Computed values

cubic U3Cu3Sn4 (I-43d), face: (1 0 0) by PET-OMat, on slabs that it relaxed and DFT didn't → area-weighted surface energy ⟨γ⟩ from the Wulff construction (MLIP-relaxed slabs, no DFT relaxation) 1.13 J m⁻², surface area contribution of the main facet family to the equilibrium morphology (slabs optimised with an ML potential alone) 50 %, equilibrium morphology flatness (slabs optimized with a machine-learning force field alone) 1, equilibrium crystal shape (ECS) elongation from MLIP-only slab relaxations 1, equilibrium morphology sphericity from slabs optimized solely with a machine learning force field 0.98, fraction of the equilibrium crystal shape covered by {100} facets, from slabs relaxed only with a machine-learned potential 1 %